First-principles data

crystal, symmetry, method, result
Cd3SSeTe, Imm2, PBE, cell volume V 366.2 Å³; number of formula units Z 2
Mg4STe3, Pmn2_1, SCAN+rVV10, unit cell volume 483.2 Å³; number of formula units Z 2; volume per atom 30.20 Å³
SrYAgS2Se, Cmcm, r2SCAN, unit cell volume 585.4 Å³; number of atoms in the cell 24; volume per atom 24.39 Å³
Ga2TaO5, P-3m1, r2SCAN, volume of the conventional unit cell (Z = 1) 92.40 Å³
Na2SrGeI6, R3, PBEsol+D3, unit cell volume (hexagonal axes) 1105 Å³; number of formula units Z 3
TlI, R-3, r2SCAN+rVV10, "unit-cell volume (hexagonal axes, Z = 18) 1460 Å³"
Pd2AuAgSn, P3m1, MACE-MPA-0 (machine-learned potential), cell volume V 97.97 Å³; number of atoms in the cell 5
Si6Ge2CSn3, Cm, PBEsol, cell volume (24 atoms) 518.7 Å³
Ni2AlZr2N5, C2/m, r2SCAN, volume of the unit cell 452.4 Å³; number of formula units Z 4; volume per atom 11.31 Å³
SrLaIn, P6_3/mmc, PET-MAD-S 1.6 (machine-learned potential), cell volume V (Z = 2) 203.6 Å³
Sc4Se3STe2, Cm, r2SCAN+rVV10, unit cell volume 502.8 Å³; number of atoms in the cell 20
Sc2SeS, P63/mmc, r2SCAN+rVV10, volume of the unit cell 150.6 Å³; number of formula units Z 2
CsKMnF6, Cmcm, PBE+U, unit cell volume (36 atoms) 641.5 Å³; volume per atom 17.82 Å³
Nd3GaC3, P6_3/m, r2SCAN+D4, cell volume V 266.6 Å³; number of atoms in the cell 14; volume per atom 19.04 Å³
La2ScAlO6, R-3, SevenNet-l3i5 (machine-learned potential), unit cell volume (hexagonal axes) 370.2 Å³; number of atoms in the cell 30; volume per atom 12.34 Å³
Nb, -, r2SCAN, conventional cell volume (2 atoms) 35.89 Å³
Ba3HfO5, I4/mcm, PBE, unit cell volume (Z = 4) 693.3 Å³
Li3Cr2(PO4)2F2, P-1, r2SCAN+U, unit cell volume (17 atoms) 180.2 Å³
P2O2Te, Cmce, r2SCAN+rVV10, unit cell volume (40 atoms) 781.2 Å³
FeB-type HfSi, Pnma, PET-OMAD-S (machine-learned potential), volume of the unit cell 133.8 Å³; number of atoms in the cell 8
K2NaAuF6, Fm-3m, SevenNet-0 (machine-learned potential), cell volume V (40 atoms) 673.9 Å³
TiWC2, R3m, r2SCAN+rVV10, unit-cell volume (hexagonal axes) 122.8 Å³; number of formula units Z 3; volume per atom 10.24 Å³
Ge2BrCl3, P2_1, optB88-vdW, cell volume V 325.1 Å³; number of formula units Z 2
V2MoRu, Fm-3m, r2SCAN, unit cell volume 221.0 Å³; number of formula units Z 4
GaHfN2F, P-6m2, r2SCAN+rVV10, volume of the conventional unit cell 60.10 Å³; number of atoms in the cell 5
Mg3ZnO4, P4/mmm, SevenNet-l3i5 (machine-learned potential), unit cell volume (8 atoms) 78.34 Å³
Mg4MnNb3N8, R-3m, r2SCAN, "cell volume (hexagonal axes, 48 atoms) 497.3 Å³"
Sr8Y3Cu8FeNb4O32, Imm2, r2SCAN+U, cell volume V (Z = 2) 1379 Å³
PdPtCuAl, Pmmm, r2SCAN, cell volume V (Z = 1) 54.64 Å³
Cs3RbS2, P-4m2, SCAN+rVV10, cell volume (6 atoms) 256.8 Å³
Mg3GeS4, R3m, HSE06, "conventional cell volume (hexagonal axes, 24 atoms) 437.5 Å³"
In4AlF7, I-4, optB86b-vdW, volume of the conventional unit cell (24 atoms) 489.8 Å³